DFT results

PW91 run on TiCrO4 (Pmn2_1, no. 31) finished: magnetic moment = 2.00 μB per formula unit